Simulation summary

| formula | space group | case | theory | min. optical phonon freq. at Γ (imag. as negative) [cm^-1] |
|---|---|---|---|---|
| PdCo8 | I4/mmm | +3% biaxial strain in the (001) plane | DFT-PBEsol | 128.2 |